[r2SCAN meta-GGA] Sc5NiRu4 (P4/mmm): modulus of rigidity (G) = 60.2 GPa, E = 158 GPa, Poisson coefficient = 0.32, crystal density = 7.08 g cm⁻³, bulk modulus (K) = 143 GPa, universal anisotropy index A^U = 0.47